r²SCAN+U predicts that Co$_3$Mn$_3$O$_{16}$Sn$_2$ (Cm, no. 8) has an enthalpy of formation of -1.43 eV atom⁻¹.
DFT-r2SCAN predicts that tetragonal Cu2GaBSe4 (I-4) has an enthalpy of formation of -0.37 eV atom⁻¹.
DFT-r2SCAN predicts that Cu$_2$GaNi$_2$ (C2/m, no. 12) has an enthalpy of formation of -0.13 eV atom⁻¹.
r²SCAN+SOC gives In$_2$N$_5$Sc$_2$Y (Imm2, no. 44) (remark: doubtful: it includes the strain energy of another functional's geometry) an enthalpy of formation of -1.21 eV atom⁻¹.